First-principles data

With DFT-HSE06, we obtain for interstitial Mg (Mgᵢ) in Mg₄TiN₄ (space group No. 2) (remark: further charges may be stable) a charge-state transition level (2+/+) referenced to the VBM of 1.94 eV and a charge-state transition level (2+/+) under the CBM of 0.85 eV.
Calculations on ThRu₃Si₂ (space group No. 191) with DFT-r2SCAN yield a modulus of rigidity of 98.4 GPa, an elastic modulus of 255 GPa, a ν of 0.30, a mass per unit volume of 10 g/cm3, a bulk modulus of elasticity of 207 GPa and a universal elastic anisotropy index of 0.48.
Calculations on Mg₂Pb₄Se₅Te (space group No. 156) with vdW-DF yield an average volume per atom of 37.8 Å³/atom.
Calculations on a TaPd₃(001) slab (space group No. 59) with DFT-r2SCAN yield a surface energy γ of 2.05 J m-2.
Calculations on TaPt₃Al₂ (space group No. 123) with DFT-r2SCAN yield an unscreened Drude ħω_p of 5.74 eV, a ħω of the lowest plasmon of 18.70 eV, a plasmonic FOM (−Re ε/Im ε) at 633 nm of 0.22, an opaque-surface solar absorptance α_sol of 40 %, a luminous transmittance of a 10 nm thick film of 30 % and a hyperbolic bandwidth of 0.00 eV.
With DFT-r2SCAN, we obtain for the (010) surface of MgV6O15 (space group Cm) (ending in MgV6O15 over MgV6O15) a direction-averaged surface stress (tensile positive) of 1.3 N/m.
Calculations on SrY₂Sn₂ (space group No. 127) with DFT-r2SCAN yield a formation enthalpy of -0.65 eV/atom.
Calculations on Cs₃Tb₃NpS₈ (space group No. 166) with r²SCAN+rVV10 yield an in-plane (ab) electron effective mass of 2.6 m0.